Computed values

Q: What does r2SCAN+rVV10 give for rhodium dioxide (RhO$_{2}$) [Pnma]?
A: The net moment per formula unit is 0.00 μB.

Task: estimate the r2SCAN result for In2Si2O5 [Ibam].
Answer: net moment per formula unit 0.00 μB

Task: estimate the rSCAN result for Co$_{3}$Ge [Pm$\bar{3}$m].
Answer: net moment per formula unit 4.69 μB

Task: estimate the r2SCAN result for CuIn$_{2}$AsS$_{2}$ [I$\bar{4}$m2].
Answer: net moment per formula unit 0.00 μB